{"compound": "hexagonal WS₂(0001) with a trigonal PtSe₂(0001) overlayer", "method": "r2SCAN+rVV10", "remark": "this method failed a lab check: work of separation", "interface separation energy [J/m^2]": 0.300}
{"compound": "orthorhombic BiSF", "space_group": "Pnma", "method": "r2SCAN+rVV10", "Bi phonon band center [1/cm]": 79, "S phonon band center [1/cm]": 232, "F phonon band center [1/cm]": 216}
{"compound": "In3SeCl7", "space_group": "P3m1", "method": "r2SCAN+rVV10", "E_exf [meV/Å^2]": 11.0, "E_exfoliation [meV per atom]": 48, "exfoliation energy relative to a lower-energy bulk stacking [meV/Å^2]": 11.3, "ΔV_vac across the monolayer [eV]": 0.08, "single-layer thickness (outermost atoms, center to center) [angstrom]": 3.13}
{"compound": "Ti5Ni3", "space_group": "R-3m", "method": "r2SCAN+rVV10", "shear modulus [GPa]": 40, "elastic modulus (E) [GPa]": 112}
{"compound": "monoclinic Sn₄Pb₂S₃Te₃", "space_group": "P2/m", "method": "SevenNet-l3i5 (machine-learned potential)", "G_Hill [GPa]": 12.89, "E_Hill [GPa]": 34.52, "Poisson's ratio (Hill)": 0.340, "longitudinal acoustic velocity (polycrystalline average) [km/s]": 2.904, "transverse sound velocity v_t of the polycrystalline aggregate [km/s]": 1.431, "θ_D from the mean sound velocity [K]": 153.8}
{"compound": "m-HfO₂", "system": "Si–Mg defect pair (Si_Hf–Mg_Hf)", "method": "hybrid DFT (HSE06)", "association energy (positive = bound) for (Mg_Hf-Si_Hf)²⁻ from Mg_Hf²⁻ + Si_Hf⁰ [eV]": 0.60}
{"compound": "tetragonal TiRh₂NiB", "space_group": "P4/mmm", "method": "hybrid DFT (HSE06)", "lowest optical phonon frequency at Γ (imaginary shown as negative) [1/cm]": 110.1}
{"compound": "tetragonal LaAgO", "space_group": "P4/nmm", "method": "HISS", "lowest optical phonon frequency at Γ (imaginary shown as negative) [1/cm]": 43.40}